Simulation summary

* rhombohedral sodium hexafluoroarsenate: DFT-r2SCAN conventional cell volume (hexagonal axes, 24 atoms) 329.0 Å³
* Li<sub>2</sub>CuP (Cmcm, no. 63): DFT-PBEsol conventional cell volume 227.9 Å³, number of formula units Z 4, volume per atom 14.24 Å³
* K2SnBr6 (R3): r2SCAN+rVV10 conventional cell volume (hexagonal axes) 1011 Å³, number of formula units Z 3
* tin (P6<sub>3</sub>/mmc, no. 194): DFT-r2SCAN conventional cell volume (4 atoms) 108.6 Å³